r²SCAN+U run on Ag2PuO4 (Cmmm) finished: depth of the opposite-spin VBM below the overall VBM = 0.04 eV, energy of the other spin channel's band edge above the conduction band minimum = 0.52 eV
r2SCAN run on YPd15Sn4 (P4/mmm) finished: reflectance at a wavelength of 450 nm = 59 %, reflectance at a wavelength of 550 nm = 66 %, reflectance at a wavelength of 633 nm = 65 %, reflectance at a wavelength of 650 nm = 65 %